{"formula": "In0.625Ga0.375As0.4375P0.5625/In0.6875Al0.0625Ga0.25P heterojunction, (001) orientation, at the in-plane lattice constant of InP", "xc": "HSE06+SOC", "electron barrier from the first layer into the second [eV]": 0.254, "hole barrier from the first layer into the second [eV]": 0.180, "theoretical first layer's gap [eV]": 1.007, "theoretical second layer's gap [eV]": 1.441}
{"formula": "Hg0.25Zn0.125Cd0.625S/InP on InP(110)", "xc": "HSE06+SOC", "remark": "this method failed a lab check: barrier for electrons", "electron barrier from the first layer into the second [eV]": 0.416}